Task: estimate the DFT-PBEsol result for FePt3 (I4/mmm) (remark: not the ground state; doubtful).
Answer: MAE (positive for easy axis) 0.253 meV atom⁻¹